| compound | space group | theory | Fermi-surface rms of the electron group velocity [×10⁶ m/s] | logarithmic moment ω_ln of the Eliashberg function [meV] | α²F(ω)/ω-weighted RMS phonon energy [meV] | λ⟨(ħω)²⟩ [meV²] | phonon energy at which the cumulative electron-phonon coupling λ(ω) reaches half its total [meV] | energy of the highest-frequency phonon mode [meV] |
|---|---|---|---|---|---|---|---|---|
| B19 IrW | - | PBEsol + spin-orbit coupling | 0.58 | 18 | 19 | 140 | 18 | 27 |
| Ta2N | P-31m | PBEsol + spin-orbit coupling | 0.48 | 17 | 27 | 280 | 16 | 79 |
| FeB-type NiY | - | DFT (r2SCAN) | 0.38 | 12 | 14 | 78 | 13 | 24 |